DFT results

| Compound | Symmetry | Theory | Result |
|---|---|---|---|
| triclinic Th(HSO$_{4}$)$_{2}$(SO$_{4}$) | P$\bar{1}$ | r2SCAN meta-GGA | energy above hull 0.0 meV/atom; cohesive energy 4.83 eV/atom; density 3.82 g/cm³; formation energy with spin-orbit coupling -1.852 eV/atom |
| K3InNp2O9 | P-3m1 | r2SCAN meta-GGA | energy above hull 17 meV/atom; cohesive energy 5.24 eV/atom; density 6.35 g/cm³; formation energy with spin-orbit coupling -2.658 eV/atom |
| triclinic C$_{22}$H$_{20}$N$_{6}$NiS$_{4}$ | P$\bar{1}$ | r2SCAN+rVV10 | energy above hull 255 meV/atom; cohesive energy 4.92 eV/atom; density 1.56 g/cm³ |
| monoclinic Hg$_{2}$IrBr$_{8}$ | C2/m | r2SCAN+rVV10 | energy above hull 24 meV/atom; cohesive energy 2.32 eV/atom; density 6.33 g/cm³; formation energy with spin-orbit coupling -0.413 eV/atom |
| monoclinic Cu$_{2}$TiF$_{8}$ | C2/m | r2SCAN+U | energy above hull 45 meV/atom; density 4.17 g/cm³ |